Computed values

formula & symmetry & system & method & result \\
\hline
ytterbium oxyselenide (0001) & P$\bar{3}$m1 & O termination above Yb & r²SCAN & local moment on the ytterbium atoms nearest the surface 0.79 μB \\
C$_4$H$_6$Mn$_2$O$_6$ (010) & P2$_1$/c & H$_2$O termination above O & r²SCAN+U+rVV10 & local moment on the manganese atoms nearest the surface 3.98 μB \\
Ce$_2$NiGa$_{10}$ (001) & I4/mmm & a half-occupied layer of Ga termination above Ga and Ce & r²SCAN & local moment on the cerium atoms nearest the surface 0.90 μB \\
C5H10CuO6 & P21 & (001) surface, ending in O over 2 H & r²SCAN+rVV10 & local moment on the copper atoms nearest the surface 0.69 μB \\
Eu$_5$Pb$_3$ (211) & I4/mcm & Eu termination above Eu and Eu & r²SCAN & local moment on the europium atoms nearest the surface 6.99 μB \\
BaCr$_2$As$_2$ (001) & I4/mmm & a half-occupied layer of Ba termination above As & r²SCAN & local moment on the chromium atoms nearest the surface 3.18 μB \\
MnTaO$_4$ (010) & P2/c & 2 O termination above Mn & r²SCAN+U & local moment on the manganese atoms nearest the surface 3.26 μB \\
YCrTeO$_6$ (10$\bar{1}$0) & P$\bar{3}$1c & Cr (out of CrTe) termination above a half-occupied layer of O, a half-occupied layer of O, Te (out of CrTe) and Y$_2$O$_4$ & r²SCAN+U & local moment on the chromium atoms nearest the surface 2.30 μB \\
Cs$_2$Bi$_2$MnS$_5$ (101) & Pnma & S termination above Mn & r²SCAN+rVV10 & local moment on the manganese atoms nearest the surface 4.10 μB \\
groatite (NaCaMn$_2$(HPO$_4$)$_2$(PO$_4$)) & - & (110)-oriented surface, O termination above NaMnO & r²SCAN+U & local moment on the manganese atoms nearest the surface 4.12 μB \\
LaCr$_4$Al$_8$ (110) & I4/mmm & a half-occupied layer of LaCr$_2$ termination above 2 Al & r²SCAN & local moment on the chromium atoms nearest the surface 3.52 μB \\
Sc$_3$CoC$_4$ (001) & Immm & Sc termination above 2 C & r²SCAN & local moment on the cobalt atoms nearest the surface 1.02 μB \\